DFT results

Formula & Symmetry & Theory & d$_{max}$ from Zn to its first coordination shell [Å] \\
\hline
Zn$_{3}$Ni$_{2}$Ba & Cmcm, orthorhombic & r²SCAN & 2.795 \\